DFT results

Within GGA-PBEsol, CdSc2Zr (P4/mmm) is found to have a conventional cell volume of 87.30 Å³ and a number of atoms in the cell of 4.
rhombohedral Y3MnCo8 (R-3m, no. 166) was studied in r2SCAN meta-GGA, where its conventional cell volume (hexagonal axes, 36 atoms) equals 535.3 Å³.
TmPtSb (F-43m) was studied in SevenNet-0 (machine-learned potential), where its conventional cell volume (12 atoms) equals 282.7 Å³.
Within r2SCAN+U, tetragonal CuAuCrO5 (I4/mmm, no. 139) is found to have a conventional cell volume of 454.4 Å³ and a number of formula units Z of 4.
monoclinic Ta4ZrTi3Si4 (C2/m, no. 12) was studied in r2SCAN meta-GGA, where its conventional cell volume equals 385.2 Å³ and its number of formula units Z equals 2.
Within r2SCAN+U, tetragonal SrLaFeO4 (I4mm, no. 107) is found to have a conventional cell volume of 190.4 Å³, a number of formula units Z of 2 and a volume per atom of 13.60 Å³.
fluorite-type platinum dialuminide (Fm-3m, no. 225) was studied in PET-OMat-S (machine-learned potential), where its conventional cell volume (Z = 4) equals 211.5 Å³.
Within r2SCAN meta-GGA, monoclinic BaScAuSe3 (P21/m, no. 11) is found to have a conventional cell volume (12 atoms) of 310.5 Å³ and a volume per atom of 25.88 Å³.
Within LAK, cubic V3Pt (Pm-3n, no. 223) is found to have a conventional cell volume (Z = 2) of 112.3 Å³ and a volume per atom of 14.04 Å³.
Within r2SCAN meta-GGA, orthorhombic SiGeC2 (Pmn21, no. 31) is found to have a conventional cell volume (8 atoms) of 92.93 Å³ and a volume per atom of 11.62 Å³.
Within SevenNet-0 (machine-learned potential), GaAl4NAs4 (Imm2) is found to have a conventional cell volume (20 atoms) of 412.5 Å³.
Within DFT-LDA, tetragonal Ba2AgLiTe2F2 (P-4m2, no. 115) is found to have a conventional cell volume (Z = 1) of 184.6 Å³ and a volume per atom of 23.07 Å³.